First-principles data

compound; space group; method; result
ZrTi₂Ga₄; I4/mmm, No. 139; r²SCAN, quasi-harmonic to first order; "mean linear thermal expansion coefficient at 300 K from r2SCAN 11.2 ×10⁻⁶ K⁻¹; r²SCAN mean coefficient of linear thermal expansion (CLTE) between 300 and 1000 K 11.8 ×10⁻⁶ K⁻¹; Grüneisen γ (300 K, r²SCAN) 1.69; r2SCAN thermal pressure coefficient at 300 K 4.01 MPa/K"
PuMnAl2; Cmcm; r²SCAN, quasi-harmonic to first order; "mean linear thermal expansion coefficient at 300 K from r2SCAN 18.53 ×10⁻⁶ K⁻¹; Grüneisen γ (300 K, r²SCAN) 1.59; r2SCAN thermal pressure coefficient at 300 K 3.41 MPa/K"